Simulation summary

According to HSE, Cu12Si3S8 [Fm-3m] has a formation energy of -0.18 eV/atom.